Computed values

We ran optB88-vdW on Mg2SiSe4 (space group Fd-3m) and found that its incompressibility is 62 GPa. We ran r2SCAN on Ba3PtO4 (space group I4/mmm) (+0.5% biaxial strain in the (001) plane) and found that its volume per atom is 18.3 Å³/atom. When Ag2Au2Sn (space group P4/mbm) is calculated with r2SCAN, the shortest Ag–Au bond length is 2.78 Å and the shortest Au–Sn bond length is 2.88 Å. When Rb3GaSe3 (space group C2/m) is calculated with r2SCAN with spin–orbit coupling, the valence-band spin splitting is 0.00 meV, the valence-band spin-splitting strength αv is 0.00 eV Å, the energy separation of the spin-split conduction bands is 0.00 meV and the coefficient α of the linear-in-k spin splitting in the conduction band is 0.00 eV Å. We ran G₀W₀@r2SCAN on YSi2 (space group P6/mmm) and found that its hot-electron lifetime at 2 eV (G0W0) is 11.3 fs, its electron IMFP at 2 eV (G0W0) is 9.3 nm, its electron IMFP at 5 eV (G0W0) is 1.5 nm, its G0W0 hole lifetime at 2 eV is 9.3 fs and its hole λ_inel (2 eV, G₀W₀) is 5.7 nm. We ran r2SCAN on V_Sn^0 in SnMoTe4 (space group P-6m2) (24-atom cell) and found that its electronic density of states near the Fermi level (within about 0.4 eV) is 0.371 states/eV per atom. We ran r2SCAN+rVV10 with HSE06 band edges on Sn_Sb in antimonselite (antimony(III) selenide) (site 4c at 0.03 0.25 0.24, in the growth that favours it most) (remark: further charges may be stable; The perfect crystal gains by a distortion that a defect or a carrier set off in another calculation, so it is probably unstable at 0 K, and these numbers are for the undistorted form) and found that its ΔEf(q = +1) with the Fermi energy at the VBM is 1.35 eV, its ΔEf(q = 0) with the Fermi energy at the VBM is 1.01 eV and its ΔEf(q = -1) with the Fermi energy at the VBM is 1.34 eV. When ordered Co2Ge0.5Si0.5 (space group Pna2_1) is calculated with PBEsol, the mass per unit volume is 8.64 g/cm3, the formation energy ΔEcp relative to the most competing phases is 47 meV atom⁻¹ and the density of states at the Fermi level is 0.82 per eV per atom.